[HSE06 hybrid DFT] schafarzikite-type NiSb2O4: HSE06 bulk modulus = 60 GPa, shear modulus (HSE06) = 22 GPa, elastic modulus E at the HSE06 level = 59 GPa
[HSE06 hybrid DFT] cubic Na2PtH6 in Fm-3m, no. 225: HSE06 bulk modulus = 24 GPa, shear modulus (HSE06) = 17 GPa, elastic modulus E at the HSE06 level = 41 GPa
[HSE06 hybrid DFT] cubic silver(I) hexafluoroarsenate in Fm-3m, no. 225: HSE06 bulk modulus = 23.2 GPa, shear modulus (HSE06) = 5 GPa, elastic modulus E at the HSE06 level = 14 GPa
[HSE06 hybrid DFT] GeMoO4 in P21212: HSE06 bulk modulus = 252 GPa, shear modulus (HSE06) = 117 GPa, elastic modulus E at the HSE06 level = 304 GPa